Simulation summary

derived from displacements and Berry phases for the dielectric response (r2SCAN) predicts that TaLi8O6 in #2 has an ω_min of the polar optical modes of 185 1/cm.